Computed values

When YIr4B4 (P4_2/n, No. 86) is calculated with HSE06 + spin-orbit coupling, the undoped conductivity over relaxation time (a, 300 K) is 45 ×10¹⁸ per Ω m s, the undoped conductivity over relaxation time (a, 600 K) is 45 ×10¹⁸ per Ω m s, the undoped conductivity over relaxation time (a, 900 K) is 46 ×10¹⁸ per Ω m s, the undoped conductivity over relaxation time (c, 300 K) is 250 ×10¹⁸ per Ω m s, the undoped conductivity over relaxation time (c, 600 K) is 250 ×10¹⁸ per Ω m s and the undoped conductivity over relaxation time (c, 900 K) is 240 ×10¹⁸ per Ω m s.